Computed values

Q: What does r2SCAN give for CuCdOCl (No. 160)?
A: The unit cell volume (hexagonal axes, Z = 3) is 223.9 Å³.

Task: estimate the GFN1-xTB (tight binding) result for 3R-NbS2 (R3m) (remark: doubtful: it relaxed to a cell whose proportions differ from the given one's by over 8%).
Answer: unit cell volume (hexagonal axes, 9 atoms) 143.4 Å³

Q: What does r2SCAN give for La2MoO6 (I-42m)?
A: The cell volume is 298.1 Å³ and the number of atoms in the cell is 18.

Task: estimate the MACE-MPA-0 (machine-learned potential) result for Y3IrZn2 (P4/mmm).
Answer: unit cell volume 131.4 Å³ and number of atoms in the cell 6

Task: estimate the r2SCAN+rVV10 result for bismuth ruthenium oxide (Bi2RuO7) (No. 1).
Answer: unit cell volume (80 atoms) 1078 Å³

Q: What does r2SCAN+D4 give for aluminum arsenide?
A: The unit cell volume is 181.3 Å³ and the number of formula units Z is 4.

Q: What does AM05 give for CsNaLiTaS4 (No. 82)?
A: The unit cell volume (Z = 2) is 446.2 Å³ and the volume per atom is 27.89 Å³.

Task: estimate the r2SCAN result for SrCu3Si2 (C2/m).
Answer: unit cell volume (24 atoms) 399.6 Å³